Computed values

According to DFT (r2SCAN), NiAs-type CrTe (P63/mmc) has a unit cell volume of 94.99 Å³ and a number of atoms in the cell of 4.

At the DFT (r2SCAN) level, NaLi2MnP2 (I-42d) shows a unit cell volume of 436.8 Å³ and a number of formula units Z of 4.

At the hybrid DFT (HSE06) level, Ga2Al2N3P (Cmm2) shows a unit cell volume (16 atoms) of 207.2 Å³ and a volume per atom of 12.95 Å³.

At the HSE06+D3 level, WBSe2S (R3m) shows a unit cell volume (hexagonal axes) of 500.7 Å³ and a number of formula units Z of 6.

At the r²SCAN+rVV10 level, Ni2SnPbO6 (R3) shows a unit cell volume (hexagonal axes, 30 atoms) of 340.9 Å³.

According to DFT (LDA), tetragonal PTO has a unit cell volume of 60.00 Å³ and a number of formula units Z of 1.

According to DFT (r2SCAN), Nb2CBi2 (P-3m1) has a unit cell volume (Z = 1) of 106.2 Å³.

At the DFT (r2SCAN) level, Zr3Ta2Ge3 (P63/mcm) shows a unit cell volume of 295.4 Å³, a number of atoms in the cell of 16 and a volume per atom of 18.46 Å³.